Calculated properties

With SCAN, we obtain for SrAuBi (space group P63/mmc) a conventional cell volume (6 atoms) of 176.3 Å³.
Calculations on NiBaO2 (space group #63) with DFT (r2SCAN) yield a volume of the conventional unit cell of 277.3 Å³ and a number of atoms in the cell of 16.